Computed values

Q: What does r2SCAN+rVV10 give for orthorhombic AgCaS4Ta in Cmcm, No. 63?
A: The energy of formation is -1.21 eV/atom.